Computed values

(100)-oriented Ba3Ga2Sb4 surface [C2/m], Sb termination above Ga
functional: r²SCAN+rVV10
work function: 4.26 eV

(10-11)-oriented BiSb2Te4 surface [R-3m], Te termination above Sb, Te and Bi
functional: r²SCAN+rVV10
work function: 4.50 eV

TmCo3B2 [P6/mmm], (11-20) surface, ending in 2 Co over TmCoB2
functional: r2SCAN
work function: 4.22 eV

MnAl3 [P-1], (120) surface
functional: r2SCAN
work function: 4.05 eV